At the r²SCAN level, Ni5Pt (P-6m2, No. 187) shows a unit cell volume (6 atoms) of 70.08 Å³ and a volume per atom of 11.68 Å³.